Computed values

sternbergite (AgFe₂S₃) | DFT-HSE06 | calculated band gap Eg 2.21 eV
NbRu₅Si₄ [No. 123] | DFT-HSE06 | calculated band gap Eg 0.00 eV